Simulation summary

[r²SCAN+rVV10] HgCdTe₂(001) [zincblende (100)] with a tetragonal BaTiO₃(100) overlayer: work of separation = 0.404 J/m², shortest distance across = 2.51 Å, interface dipole = -0.169 eV
[r²SCAN+rVV10] CrB(010) with a MoP(101̄0) overlayer: work of separation = 4.04 J/m², shortest distance across = 2.19 Å, contact potential = 1.17 eV
[r²SCAN+rVV10] R-3m CdCl2(0001) on P63/mmc WS2(0001): work of separation = 0.241 J/m², shortest distance across = 3.44 Å, interface dipole = -0.0284 eV
[r²SCAN+rVV10] Pt(111) with a HfB₁₂(110) overlayer: work of separation = 4.71 J/m², shortest distance across = 2.00 Å, contact potential = -1.20 eV
[r²SCAN+rVV10] Pnma PdSi(011) on Pbcn Rh2O3(010) (remark: this method failed a lab check: work of separation): work of separation = 3.21 J/m²
[r²SCAN+rVV10] P-3m1 La2O3(0001) on R-3m NaErS2(0001): work of separation = 0.559 J/m², shortest distance across = 2.48 Å, interface dipole = 1.18 eV
[r²SCAN+rVV10] Cu₂ZnSiS₄(110) with a Hf₂S(0001) overlayer (remark: this method failed a lab check: work of separation): work of separation = 2.69 J/m²
[r²SCAN+rVV10] InP(110) with an Y₄C₅(010) overlayer (remark: this method failed a lab check: work of separation): work of separation = 1.43 J/m²
[r²SCAN+rVV10] WSe₂(0001) with a Ba₃MgNb₂O₉(0001) overlayer: work of separation = 0.458 J/m², shortest distance across = 3.03 Å, interface dipole = -0.310 eV
[r²SCAN+rVV10] 2L-TiSe₂ (remark: this method failed a lab check: work of separation): work of separation = 0.332 J/m²
[r²SCAN+rVV10] P63/mmc AuSn(10-10) on P4/mbm Nb3B2(111): work of separation = 3.14 J/m², shortest distance across = 2.36 Å, contact potential = 0.187 eV
[r²SCAN+rVV10] Cs₂TeCl₆(100) with an AlN(112̄0) overlayer: work of separation = 0.293 J/m², shortest distance across = 2.36 Å, interface dipole = 2.06 eV
[r²SCAN+rVV10] BiSe₂(100) with a Cu(111) overlayer (remark: this method failed a lab check: work of separation): work of separation = 1.52 J/m²
[r²SCAN+rVV10] cubic HfO₂(110) with a ScAl₃(110) overlayer (remark: this method failed a lab check: work of separation): work of separation = 1.60 J/m²
[r²SCAN+rVV10] F-43m BeSe(110) on Fd-3m ZnRh2O4(110): work of separation = 1.98 J/m², shortest distance across = 1.50 Å, interface dipole = 0.0490 eV
[r²SCAN+rVV10] CsCuO(100) with a ScBO₃(101̄1) overlayer: work of separation = 1.03 J/m², shortest distance across = 1.98 Å, interface dipole = 0.38 eV
[r²SCAN+rVV10] BaBr₂(001) with a Cr₂AlC(0001) overlayer (remark: this method failed a lab check: work of separation): work of separation = 0.89 J/m²
[r²SCAN+rVV10] AlGaAs₂(100) [zincblende (110)] with a BaNb₄O₆(001) overlayer (remark: this method failed a lab check: work of separation): work of separation = 0.75 J/m²
[r²SCAN+rVV10] GaSb(110) with a TmMg(110) overlayer (remark: this method failed a lab check: work of separation): work of separation = 1.82 J/m²
[r²SCAN+rVV10] Ca₄P₂O(001) with a Mg(101̄0) overlayer (remark: this method failed a lab check: work of separation): work of separation = 0.780 J/m²
[r²SCAN+rVV10] NiAl(110) coating on Ni₂Si(101): work of separation = 3.56 J/m², work of adhesion (at most twice the metal's surface energy) = 3.56 J/m², contact angle = 38 degrees, spacing = 1.75 Å
[r²SCAN+rVV10] hexagonal GaN(112̄0) with a DyH₂(110) overlayer, coincidence cell 3 (remark: this method failed a lab check: work of separation): work of separation = 1.59 J/m²
[r²SCAN+rVV10] Ru₂B₃(101̄1) with a Cu(100) overlayer: work of separation = 3.84 J/m², shortest distance across = 2.01 Å, contact potential = -0.826 eV
[r²SCAN+rVV10] monoclinic Al₂O₃(100) with a NdCd(110) overlayer (remark: this method failed a lab check: work of separation): work of separation = 0.725 J/m²